First-principles data

Li$_3$Au$_{13}$ (Im-3m) by r2SCAN → logarithmic mean energy of the phonons that couple in r2SCAN 8.0 meV, product of λ and the phonons' mean square energy in r2SCAN 45 meV²
Sc6O5N (P-3m1) by r2SCAN → logarithmic mean energy of the phonons that couple in r2SCAN 18.6 meV, London penetration depth without defects in r2SCAN 52 nm, coherence length without defects in r2SCAN 27 nm, spread of the superconducting gap over the Fermi surface in r2SCAN 57 %, product of λ and the phonons' mean square energy in r2SCAN 818 meV², depairing current density without defects 142 MA/cm²
TiNb$_2$C$_3$ (P-3m1) by r2SCAN → logarithmic mean energy of the phonons that couple in r2SCAN 29.3 meV, London penetration depth without defects in r2SCAN 47 nm, coherence length without defects in r2SCAN 58 nm, spread of the superconducting gap over the Fermi surface in r2SCAN 38 %, product of λ and the phonons' mean square energy in r2SCAN 1245 meV², thermodynamic critical field at 0 K 92 mT